Calculated properties

Within r²SCAN with HSE06 band edges, Ni3Al on amorphous ZrO2 (remark: a learned potential made the glass; doubtful) is found to have a hole barrier height of 3.756 eV.
Within r²SCAN with hybrid band edges, an a-Ca0.5Si0.5O1.29N0.14 gate dielectric on 4H-SiC (remark: a learned potential made the glass) is found to have a hole barrier height of 2.078 eV.